[BEEF-vdW] Sr2Bi [I4/mmm], compare: mixture: formation energy calculated with the BEEF-vdW functional = -0.766 eV/atom, standard deviation σ_BEEF of the formation energy E_f = 0.157 eV/atom, spread in the energy relative to the mixture of competing phases = 25 meV per atom, ensemble fraction with E < E(competing-phase mixture) = 25 %